Simulation summary

HgZnSe2 (P63mc) by GGA-PBE => unit-cell volume 216.7 Å³, number of formula units Z 2, volume per atom 27.09 Å³
Zn4Cu3Pt (Pmma) by r²SCAN => unit-cell volume (Z = 2) 207.8 Å³, volume per atom 12.99 Å³
CuRhRuNb (Pmmm) by HSE => unit-cell volume (Z = 1) 55.58 Å³
PtNiSi (I-4m2) by GGA-PBE => unit-cell volume 85.23 Å³, number of atoms in the cell 6, volume per atom 14.21 Å³
Al2SrBa (Cmcm) by DFT-LDA => unit-cell volume 565.9 Å³, number of formula units Z 4
Al2In2AsP2Sb (Pm) by PET-OMAD-S (machine-learned potential) => unit-cell volume 203.9 Å³, number of formula units Z 1
TaZn (P4/nmm) by BLYP => unit-cell volume 69.90 Å³, number of formula units Z 2
brownmillerite AlMnCa2O5 by GGA-PBE => unit-cell volume (Z = 4) 438.8 Å³
Zn3Ta (P4/mmm) by GGA-PBEsol => unit-cell volume 58.26 Å³, number of formula units Z 1
Ga6MnCo5Sr12As6O18 (C222) by r²SCAN => unit-cell volume (96 atoms) 1454 Å³
TlFeS2O8 (R-3) by r2SCAN+U => unit-cell volume (hexagonal axes, 36 atoms) 503.6 Å³
NbRb2Cl4F2 (C2/m) by r2SCAN+rVV10 => unit-cell volume 454.5 Å³, number of formula units Z 2
BaRhPb3 (I4mm) by vdW-DF-C09 => unit-cell volume 288.8 Å³, number of atoms in the cell 10
PdNa2H4 (I4/mmm) by r2SCAN+rVV10 => unit-cell volume 177.4 Å³, number of formula units Z 2, volume per atom 12.67 Å³
In3Y2N5 (R-3m) by MACE-MPA-0 (machine-learned potential) => unit-cell volume (hexagonal axes, Z = 3) 413.2 Å³
CoW (Pm-3m) by TPSS (remark: not the ground state) => unit-cell volume (2 atoms) 26.51 Å³, volume per atom 13.26 Å³